DFT results

Formula & Symmetry & Functional & Result \\
\hline
Na₄In₃AlS₈ & R3̄m & r²SCAN & m*_DOS (electrons) 0.72 m₀; N_C (300 K) 1.5e+19 per cm³; gap to the next-higher conduction band 0.00 eV; hole effective mass 0.91 m₀; hole DOS effective mass 6.3 m₀; N_v at room temperature 3.9e+20 per cm³ \\
SrEuF₄ & P4/mmm & r²SCAN & m*_DOS (electrons) 0.32 m₀; N_C (300 K) 4.6e+18 per cm³; spacing of the two lowest conduction bands in the spin channel of the CBM 0.92 eV; energy separation to the opposite-spin conduction band minimum 0.27 eV; hole DOS effective mass 25 m₀; N_v at room temperature 3.2e+21 per cm³ \\
C₁₈H₁₃ClN₂O & P1̄ & r2SCAN+rVV10 & m*_DOS (electrons) 4.8 m₀; N_C (300 K) 2.7e+20 per cm³; gap to the next-higher conduction band 0.00 eV; hole effective mass 7.2 m₀; hole DOS effective mass 4.3 m₀; N_v at room temperature 2.2e+20 per cm³ \\
FrRbCu2Te2 & Cm & r2SCAN+rVV10 & m*_DOS (electrons) 0.26 m₀; N_C (300 K) 3.4e+18 per cm³; gap to the next-higher conduction band 0.33 eV; hole effective mass 0.49 m₀; hole DOS effective mass 2.1 m₀; N_v at room temperature 7.6e+19 per cm³ \\
Fr₃RbNa₂Bi₂ & P3m1 & r2SCAN+rVV10 & m*_DOS (electrons) 0.094 m₀; N_C (300 K) 7.3e+17 per cm³; gap to the next-higher conduction band 1.61 eV; hole effective mass 3.2 m₀; hole DOS effective mass 5.3 m₀; N_v at room temperature 3.1e+20 per cm³ \\
H₅BNCl & Cmc2₁ & r2SCAN+rVV10 & m*_DOS (electrons) 2.6 m₀; N_C (300 K) 1.1e+20 per cm³; gap to the next-higher conduction band 0.00 eV; hole effective mass 2.0 m₀; hole DOS effective mass 4.3 m₀; N_v at room temperature 2.2e+20 per cm³ \\
NiP3O9 & P-1 & r2SCAN+U & m*_DOS (electrons) 16 m₀; N_C (300 K) 1.6e+21 per cm³; spacing of the two lowest conduction bands in the spin channel of the CBM 0.17 eV; hole effective mass 27 m₀; hole DOS effective mass 15 m₀; N_v at room temperature 1.4e+21 per cm³ \\
hexagonal SmH₃ & P3̄c1 & r²SCAN & m*_DOS (electrons) 0.45 m₀; N_C (300 K) 7.7e+18 per cm³; gap to the next-higher conduction band 1.20 eV; hole effective mass 0.35 m₀; hole DOS effective mass 0.35 m₀; N_v at room temperature 5.1e+18 per cm³ \\